Computed values

Formula  Symmetry  Functional  Result
K3LuSi2O7  P63/mmc  r²SCAN  electric field gradient (EFG) Vzz at lutetium nuclei -3.38 ×10²¹ V/m²; Lu-site field-gradient asymmetry parameter 0.00; unsigned quadrupole coupling constant (QCC) of Lu 285 MHz; highest ν_NQR(Lu) 61.1 MHz; electric field gradient (EFG) Vzz at silicon nuclei 2.52 ×10²¹ V/m²; Si-site field-gradient asymmetry parameter 0.00
SrCaMgAsP  Cmc2₁  r²SCAN+rVV10  electric field gradient (EFG) Vzz at strontium nuclei 4.08 ×10²¹ V/m²; Sr-site field-gradient asymmetry parameter 0.42; unsigned quadrupole coupling constant (QCC) of Sr 30.1 MHz; highest ν_NQR(Sr) 4.94 MHz; electric field gradient (EFG) Vzz at calcium nuclei 1.94 ×10²¹ V/m²; Ca-site field-gradient asymmetry parameter 0.34
Ca₅Ga₂Ge₅  C2/m  r²SCAN  electric field gradient (EFG) Vzz at gallium nuclei 4.60 ×10²¹ V/m²; Ga-site field-gradient asymmetry parameter 0.57; unsigned quadrupole coupling constant (QCC) of Ga 19.0 MHz; highest ν_NQR(Ga) 10.0 MHz
Bi₂WO₆ (bismuth tungstate)  C2/m  r²SCAN  electric field gradient (EFG) Vzz at tungsten nuclei -21.7 ×10²¹ V/m²; W-site field-gradient asymmetry parameter 0.61
Cs2Tl4O7  P-31m  r²SCAN  electric field gradient (EFG) Vzz at cesium nuclei -9.89 ×10²¹ V/m²; Cs-site field-gradient asymmetry parameter 0.00; unsigned quadrupole coupling constant (QCC) of Cs 0.820 MHz; highest ν_NQR(Cs) 0.176 MHz
CaNi₂SiP  P4/nmm  r²SCAN  electric field gradient (EFG) Vzz at calcium nuclei 1.03 ×10²¹ V/m²; Ca-site field-gradient asymmetry parameter 0.00; unsigned quadrupole coupling constant (QCC) of Ca 1.02 MHz; highest ν_NQR(Ca) 0.218 MHz; electric field gradient (EFG) Vzz at silicon nuclei -3.45 ×10²¹ V/m²; Si-site field-gradient asymmetry parameter 0.00
Cu₆IrO₈Cl  Fm3̄m  r²SCAN+U  electric field gradient (EFG) Vzz at copper nuclei -8.04 ×10²¹ V/m²; Cu-site field-gradient asymmetry parameter 0.63; unsigned quadrupole coupling constant (QCC) of Cu 42.8 MHz; highest ν_NQR(Cu) 22.8 MHz; electric field gradient (EFG) Vzz at oxygen nuclei 5.77 ×10²¹ V/m²; O-site field-gradient asymmetry parameter 0.23
ZrNb₃C₄  Cmmm  r²SCAN  electric field gradient (EFG) Vzz at zirconium nuclei -0.77 ×10²¹ V/m²; Zr-site field-gradient asymmetry parameter 0.09; unsigned quadrupole coupling constant (QCC) of Zr 3.29 MHz; highest ν_NQR(Zr) 0.987 MHz